Calculated properties

1. In₃ScY₂Te₆ [C2/m]: HSE06 + SOC undoped electrical conductivity normalised by relaxation time τ (third principal axis, 300 K) 1.3 ×10¹⁸ per Ω m s, undoped electrical conductivity normalised by relaxation time τ (third principal axis, 600 K) 3.4 ×10¹⁸ per Ω m s, undoped electrical conductivity normalised by relaxation time τ (third principal axis, 900 K) 5.9 ×10¹⁸ per Ω m s